First-principles data

crystal	symmetry	method	result
MoTeSe	R3m	r²SCAN	refractive index for light polarized perpendicular to the c axis 4.226; index of refraction for c-polarized light 2.812
SbBO₃	Cc	r²SCAN	refractive index for light polarized along z 1.799; refractive index for polarisation parallel to the a-axis 1.930; refractive index for polarisation parallel to the b-axis 1.947